Q: What does r2SCAN give for the tetragonal Ti2SiAs3 (001) surface [P-4m2]?
A: The vacuum work function is 5.29 eV.

Task: estimate the r2SCAN result for Sr3Ti2RuO9 [P-3m1].
Answer: shear modulus 108 GPa, Young's modulus E 272 GPa, Poisson's ratio (μ) 0.26, volumetric mass density 5.58 g/cm³, bulk modulus 192 GPa and universal elastic anisotropy index 0.05

Task: estimate the PBEsol result for orthorhombic NiSbTe [Pmn21].
Answer: min. optical phonon freq. at Γ (imag. as negative) 81.27 cm-1, λ_ep 0.320 and mean free path l_e of conduction electrons at 300 K 8.413 nm

Task: estimate the r2SCAN+D3(BJ)-ATM result for tetragonal LuScV2O8 [I-4m2].
Answer: hole eff. mass (directional harmonic avg.) 5.393 m_e

Q: What does r2SCAN+rVV10 with HSE06 band edges give for a N-for-S substitution (N_S) in rhombohedral InS [R3m] (under growth conditions most conducive to the defect, on the 3a site at (0, 0, 0.29))?
A: The defect formation energy at mid-gap is 2.31 eV.

Q: What does PET-OMat-S (machine-learned potential) give for gamma′-Ni4N (-0.8% (001) biaxial strain)?
A: The volume per atom is 10.2 Å^3/atom.

Q: What does HSE06 give for tetragonal Ho5CuS4 [I4/m] (temperature: 300) (remark: without scattering by electrons; metallic, and in good metals electrons carry most of the heat; the lattice part leaves out scattering by electrons, so may be too high)?
A: The lattice thermal conductivity along the most conductive direction at 300 K from the Boltzmann transport equation with HSE06 is 27.75 W m⁻¹ K⁻¹, the HSE06-BTE average κ_lat at 300 K with no isotope scattering is 25.49 W m⁻¹ K⁻¹, the lattice thermal conductivity κ_a at 300 K (Boltzmann transport, HSE06 hybrid functional) is 24.21 W m⁻¹ K⁻¹, the lattice thermal conductivity along the b axis at 300 K from the Boltzmann transport equation with HSE06 is 24.21 W m⁻¹ K⁻¹ and the κ_L along c at 300 K (HSE06, phonon BTE) is 27.75 W m⁻¹ K⁻¹.

Task: estimate the r2SCAN+rVV10 result for monoclinic MgSnSb [Cm].
Answer: shear modulus 16.6 GPa, Young's modulus E 43.3 GPa, Poisson's ratio (μ) 0.30, volumetric mass density 4.59 g/cm³, bulk modulus 36.1 GPa and universal elastic anisotropy index 1.4

Q: What does r2SCAN+rVV10 give for monoclinic CsK(OH)I [P21/m]?
A: The electron density-of-states effective mass is 0.38 m_e, the N_c at 300 K is 5.8e+18 cm⁻³, the energy separation to the next conduction band is 0.81 eV, the m_h is 1.5 m_e, the m*_DOS,h is 3.5 m_e and the effective density of states for holes at T = 300 K is 1.7e+20 cm⁻³.

Q: What does r2SCAN give for hexagonal Ca3IrAl3Ge2 [P-62m]?
A: The interband ε_2 at 3 eV is 12 and the interband ε_2 at 5 eV is 7.2.

Q: What does r2SCAN+rVV10 give for monoclinic Rb2PaCl4F2 [C2/m]?
A: The ΔH_f is -2.83 eV per atom.

Q: What does MACE-MPA-0 (machine-learned potential) give for YSc2In2N5 [C2/m]?
A: The ΔH_f is -1.00 eV per atom.